PET-MAD-S 1.6+D3(BJ) (machine-learned potential) run on GaBAl2As2Sb2 (Cm) finished: volume of the conventional unit cell (Z = 2) = 364.3 Å³, volume per atom = 22.77 Å³
CHGNet 0.3.0 (machine-learned potential) run on anti-CdI2-type dititanium oxide finished: conventional cell volume (3 atoms) = 37.48 Å³
DFT-LDA run on In2Al5 (C2/m) finished: cell volume V (14 atoms) = 265.3 Å³
r2SCAN meta-GGA run on Ba2CoAuN (P4/mmm) finished: unit cell volume = 116.8 Å³, number of atoms in the cell = 5
DFT (PBEsol) run on BAlSbAs (Cm) finished: cell volume V (Z = 8) = 654.5 Å³
DFT (PBEsol) run on hexagonal-diamond germanium finished: unit cell volume (4 atoms) = 91.17 Å³
r²SCAN+D3(BJ) run on Ti2Ta2Se7Te (Pm) finished: cell volume = 271.9 Å³, number of formula units Z = 1
r²SCAN+rVV10 run on MnTa2Se5 (Cmcm) finished: volume of the unit cell (32 atoms) = 741.1 Å³, volume per atom = 23.16 Å³